{"formula": "FeSeO4Cl", "sg": "P4/nmm, No. 129", "xc": "r²SCAN+U", "main component Vzz of the EFG tensor at Fe [×10²¹ V/m²]": 6.02, "EFG asymmetry (Fe)": 0.00, "main component Vzz of the EFG tensor at Se [×10²¹ V/m²]": 4.05, "EFG asymmetry (Se)": 0.00, "main component Vzz of the EFG tensor at Cl [×10²¹ V/m²]": 17.9, "EFG asymmetry (Cl)": 0.00}
{"formula": "MgRhPd2B", "sg": "P4/mmm", "xc": "r2SCAN meta-GGA", "main component Vzz of the EFG tensor at Pd [×10²¹ V/m²]": 4.09, "EFG asymmetry (Pd)": 0.47, "size of the Pd NMR quadrupolar coupling CQ [MHz]": 65.2, "highest Pd NQR frequency [MHz]": 18.8, "main component Vzz of the EFG tensor at B [×10²¹ V/m²]": -0.38, "EFG asymmetry (B)": 0.00}
{"formula": "InNaFr2As2", "sg": "Ibam, No. 72", "xc": "r²SCAN+rVV10", "main component Vzz of the EFG tensor at Fr [×10²¹ V/m²]": -8.41, "EFG asymmetry (Fr)": 0.10, "main component Vzz of the EFG tensor at Na [×10²¹ V/m²]": 0.96, "EFG asymmetry (Na)": 0.15, "size of the Na NMR quadrupolar coupling CQ [MHz]": 2.41, "highest Na NQR frequency [MHz]": 1.21}
{"formula": "Ni2GeP", "sg": "Pbcm, No. 57", "xc": "r2SCAN meta-GGA", "main component Vzz of the EFG tensor at Ge [×10²¹ V/m²]": -4.72, "EFG asymmetry (Ge)": 0.99, "size of the Ge NMR quadrupolar coupling CQ [MHz]": 22.4, "highest Ge NQR frequency [MHz]": 3.41, "main component Vzz of the EFG tensor at P [×10²¹ V/m²]": -1.24, "EFG asymmetry (P)": 0.46}
{"formula": "SnSm2S5", "sg": "Pbam, No. 55", "xc": "r2SCAN meta-GGA", "main component Vzz of the EFG tensor at Sn [×10²¹ V/m²]": 2.94, "EFG asymmetry (Sn)": 0.69}
{"formula": "Re2ThRb2N6", "sg": "C2/m, No. 12", "xc": "r2SCAN meta-GGA", "main component Vzz of the EFG tensor at Rb [×10²¹ V/m²]": 3.65, "EFG asymmetry (Rb)": 0.22, "size of the Rb NMR quadrupolar coupling CQ [MHz]": 11.8, "highest Rb NQR frequency [MHz]": 5.94, "main component Vzz of the EFG tensor at Th [×10²¹ V/m²]": 13.6, "EFG asymmetry (Th)": 0.57}
{"formula": "CuCoZr4As2", "sg": "Pm, No. 6", "xc": "r2SCAN meta-GGA", "main component Vzz of the EFG tensor at Co [×10²¹ V/m²]": -3.98, "EFG asymmetry (Co)": 0.39, "size of the Co NMR quadrupolar coupling CQ [MHz]": 40.4, "highest Co NQR frequency [MHz]": 8.52, "main component Vzz of the EFG tensor at Cu [×10²¹ V/m²]": 3.32, "EFG asymmetry (Cu)": 0.92}
{"formula": "PtCrTi2N", "sg": "P4/mmm, No. 123", "xc": "r2SCAN meta-GGA", "main component Vzz of the EFG tensor at Ti [×10²¹ V/m²]": -7.73, "EFG asymmetry (Ti)": 0.24, "size of the Ti NMR quadrupolar coupling CQ [MHz]": 46.2, "highest Ti NQR frequency [MHz]": 9.84, "main component Vzz of the EFG tensor at Cr [×10²¹ V/m²]": -4.68, "EFG asymmetry (Cr)": 0.13}
{"formula": "Pd2NaGe2", "sg": "I4/mmm, No. 139", "xc": "r2SCAN meta-GGA", "main component Vzz of the EFG tensor at Na [×10²¹ V/m²]": -0.27, "EFG asymmetry (Na)": 0.00, "size of the Na NMR quadrupolar coupling CQ [MHz]": 0.686, "highest Na NQR frequency [MHz]": 0.343, "main component Vzz of the EFG tensor at Pd [×10²¹ V/m²]": 2.60, "EFG asymmetry (Pd)": 0.00}
{"formula": "GaSr3Sb3", "sg": "Cmce, No. 64", "xc": "r²SCAN+rVV10", "main component Vzz of the EFG tensor at Ga [×10²¹ V/m²]": -2.02, "EFG asymmetry (Ga)": 0.65, "size of the Ga NMR quadrupolar coupling CQ [MHz]": 8.34, "highest Ga NQR frequency [MHz]": 4.46}
{"formula": "CaNi6B4", "sg": "P-3m1", "xc": "r2SCAN meta-GGA", "main component Vzz of the EFG tensor at Ca [×10²¹ V/m²]": 3.81, "EFG asymmetry (Ca)": 0.00, "size of the Ca NMR quadrupolar coupling CQ [MHz]": 3.76, "highest Ca NQR frequency [MHz]": 0.805, "main component Vzz of the EFG tensor at Ni [×10²¹ V/m²]": -1.72, "EFG asymmetry (Ni)": 0.74}
{"formula": "PtGd2RaO5", "sg": "P4/mbm, No. 127", "xc": "r2SCAN meta-GGA", "main component Vzz of the EFG tensor at Ra [×10²¹ V/m²]": -16.8, "EFG asymmetry (Ra)": 0.00, "main component Vzz of the EFG tensor at Gd [×10²¹ V/m²]": 11.7, "EFG asymmetry (Gd)": 0.17, "size of the Gd NMR quadrupolar coupling CQ [MHz]": 360, "highest Gd NQR frequency [MHz]": 181}
{"formula": "Sc6CuI10", "sg": "P-1, No. 2", "xc": "r²SCAN+rVV10", "main component Vzz of the EFG tensor at Cu [×10²¹ V/m²]": -0.48, "EFG asymmetry (Cu)": 0.99, "size of the Cu NMR quadrupolar coupling CQ [MHz]": 2.54, "highest Cu NQR frequency [MHz]": 1.46}
{"formula": "Zn3Pd2Ti2", "sg": "C2/m, No. 12", "xc": "r2SCAN meta-GGA", "main component Vzz of the EFG tensor at Ti [×10²¹ V/m²]": 3.98, "EFG asymmetry (Ti)": 0.06, "size of the Ti NMR quadrupolar coupling CQ [MHz]": 23.7, "highest Ti NQR frequency [MHz]": 5.09, "main component Vzz of the EFG tensor at Pd [×10²¹ V/m²]": -6.01, "EFG asymmetry (Pd)": 0.62}
{"formula": "MoTe2", "sg": "P-6m2, No. 187", "xc": "r²SCAN+rVV10", "main component Vzz of the EFG tensor at Mo [×10²¹ V/m²]": -6.91, "EFG asymmetry (Mo)": 0.00, "size of the Mo NMR quadrupolar coupling CQ [MHz]": 3.68, "highest Mo NQR frequency [MHz]": 1.10, "main component Vzz of the EFG tensor at Te [×10²¹ V/m²]": -20.6, "EFG asymmetry (Te)": 0.00}
{"formula": "Cu2RbH3", "sg": "Cmcm, No. 63", "xc": "r2SCAN meta-GGA", "main component Vzz of the EFG tensor at Rb [×10²¹ V/m²]": 2.43, "EFG asymmetry (Rb)": 0.99, "size of the Rb NMR quadrupolar coupling CQ [MHz]": 7.85, "highest Rb NQR frequency [MHz]": 4.52, "main component Vzz of the EFG tensor at Cu [×10²¹ V/m²]": 7.45, "EFG asymmetry (Cu)": 0.98}
{"formula": "Zn9Ti2Sc", "sg": "R-3m, No. 166", "xc": "r2SCAN meta-GGA", "main component Vzz of the EFG tensor at Sc [×10²¹ V/m²]": 0.50, "EFG asymmetry (Sc)": 0.00, "size of the Sc NMR quadrupolar coupling CQ [MHz]": 2.69, "highest Sc NQR frequency [MHz]": 0.576, "main component Vzz of the EFG tensor at Ti [×10²¹ V/m²]": 0.67, "EFG asymmetry (Ti)": 0.00}
{"formula": "Pd5In", "sg": "P-62m", "xc": "r2SCAN meta-GGA", "main component Vzz of the EFG tensor at In [×10²¹ V/m²]": 1.74, "EFG asymmetry (In)": 0.00, "size of the In NMR quadrupolar coupling CQ [MHz]": 32.4, "highest In NQR frequency [MHz]": 5.41}
{"formula": "Zr3Ag3S8", "sg": "R-3m, No. 166", "xc": "r2SCAN meta-GGA", "main component Vzz of the EFG tensor at Zr [×10²¹ V/m²]": 4.61, "EFG asymmetry (Zr)": 0.17, "size of the Zr NMR quadrupolar coupling CQ [MHz]": 19.6, "highest Zr NQR frequency [MHz]": 5.85}
{"formula": "PdCaBaSi3", "sg": "Fmmm, No. 69", "xc": "r2SCAN meta-GGA", "main component Vzz of the EFG tensor at Ba [×10²¹ V/m²]": -7.61, "EFG asymmetry (Ba)": 0.18, "size of the Ba NMR quadrupolar coupling CQ [MHz]": 43.4, "highest Ba NQR frequency [MHz]": 21.8, "main component Vzz of the EFG tensor at Ca [×10²¹ V/m²]": -0.95, "EFG asymmetry (Ca)": 0.60}
{"formula": "NiTa3B7", "sg": "Cmcm, No. 63", "xc": "r2SCAN meta-GGA", "main component Vzz of the EFG tensor at Ni [×10²¹ V/m²]": -1.45, "EFG asymmetry (Ni)": 0.39, "size of the Ni NMR quadrupolar coupling CQ [MHz]": 5.67, "highest Ni NQR frequency [MHz]": 2.91}
{"formula": "Rh6Ce2H", "sg": "Fm-3m, No. 225", "xc": "r2SCAN meta-GGA", "main component Vzz of the EFG tensor at Ce [×10²¹ V/m²]": 0.00, "main component Vzz of the EFG tensor at Rh [×10²¹ V/m²]": -6.90, "EFG asymmetry (Rh)": 0.00, "main component Vzz of the EFG tensor at H [×10²¹ V/m²]": 0.00}
{"formula": "RuMnMg2As2", "sg": "Ibam, No. 72", "xc": "r2SCAN meta-GGA", "main component Vzz of the EFG tensor at As [×10²¹ V/m²]": -9.32, "EFG asymmetry (As)": 0.62, "size of the As NMR quadrupolar coupling CQ [MHz]": 70.1, "highest As NQR frequency [MHz]": 37.2}
{"formula": "La5B3O13", "sg": "P6_3/m, No. 176", "xc": "r2SCAN meta-GGA", "main component Vzz of the EFG tensor at B [×10²¹ V/m²]": 0.04, "EFG asymmetry (B)": 0.04, "size of the B NMR quadrupolar coupling CQ [MHz]": 0.041, "highest B NQR frequency [MHz]": 0.021}
{"formula": "Sr4V2O21Se6", "sg": "Fdd2, No. 43", "xc": "r2SCAN meta-GGA", "main component Vzz of the EFG tensor at V [×10²¹ V/m²]": 5.70, "EFG asymmetry (V)": 0.91, "size of the V NMR quadrupolar coupling CQ [MHz]": 7.16, "highest V NQR frequency [MHz]": 1.40}
{"formula": "Ga2Ru3Ti", "sg": "P4/mmm, No. 123", "xc": "r2SCAN meta-GGA", "main component Vzz of the EFG tensor at Ti [×10²¹ V/m²]": 0.69, "EFG asymmetry (Ti)": 0.00, "size of the Ti NMR quadrupolar coupling CQ [MHz]": 4.14, "highest Ti NQR frequency [MHz]": 0.886, "main component Vzz of the EFG tensor at Ga [×10²¹ V/m²]": -1.29, "EFG asymmetry (Ga)": 0.00}
{"formula": "EuYAl6B8O24", "sg": "C2, No. 5", "xc": "r2SCAN meta-GGA", "main component Vzz of the EFG tensor at Y [×10²¹ V/m²]": -5.48, "EFG asymmetry (Y)": 0.05}
{"formula": "ScMgCsS3", "sg": "Cmcm, No. 63", "xc": "r²SCAN+rVV10", "main component Vzz of the EFG tensor at Cs [×10²¹ V/m²]": 8.76, "EFG asymmetry (Cs)": 0.05, "size of the Cs NMR quadrupolar coupling CQ [MHz]": 0.727, "highest Cs NQR frequency [MHz]": 0.156, "main component Vzz of the EFG tensor at Mg [×10²¹ V/m²]": -1.26, "EFG asymmetry (Mg)": 0.46}
{"formula": "ZnMoVTi", "sg": "P4mm, No. 99", "xc": "r2SCAN meta-GGA", "main component Vzz of the EFG tensor at Ti [×10²¹ V/m²]": 0.76, "EFG asymmetry (Ti)": 0.00, "size of the Ti NMR quadrupolar coupling CQ [MHz]": 4.57, "highest Ti NQR frequency [MHz]": 0.979, "main component Vzz of the EFG tensor at V [×10²¹ V/m²]": 0.17, "EFG asymmetry (V)": 0.00}
{"formula": "Ba2NiB2O6", "sg": "R-3m, No. 166", "xc": "r²SCAN+U", "main component Vzz of the EFG tensor at O [×10²¹ V/m²]": -7.64, "EFG asymmetry (O)": 0.72, "size of the O NMR quadrupolar coupling CQ [MHz]": 4.73, "highest O NQR frequency [MHz]": 1.31}
{"formula": "InH3Br6", "sg": "R-3, No. 148", "xc": "r²SCAN+rVV10", "main component Vzz of the EFG tensor at H [×10²¹ V/m²]": 0.47, "EFG asymmetry (H)": 0.08, "size of the H NMR quadrupolar coupling CQ [MHz]": 0.032, "highest H NQR frequency [MHz]": 0.025}
{"formula": "SnIn3Ag3S8", "sg": "R-3m, No. 166", "xc": "r2SCAN meta-GGA", "main component Vzz of the EFG tensor at Sn [×10²¹ V/m²]": -0.164, "EFG asymmetry (Sn)": 0.00}